DFT results

Calculations on MgTe (space group F4̄3m) (temperature: 300) with Boltzmann equation in r2SCAN+rVV10 yield a direction-averaged lattice thermal conductivity κL at 300 K from dispersion-corrected r2SCAN of 15.4 W/m·K, a lowest principal lattice thermal conductivity at 300 K from the phonon Boltzmann equation with r2SCAN force constants of 15.37 W/m·K, a κL anisotropy (max/min) at 300 K from the r²SCAN phonon BTE of 1.00, an average relative linewidth ⟨Γ/ω⟩ at 300 K from the r2SCAN phonon Boltzmann equation of 0.82 % and a ratio of coherence conductivity κc to total lattice thermal conductivity κL at 300 K (BTE with the r2SCAN functional) of 0.72 %.